When Mo3WS8 (Pmm2) is calculated with vdW-DF-C09, the cell volume is 208.1 Å³ and the number of atoms in the cell is 12.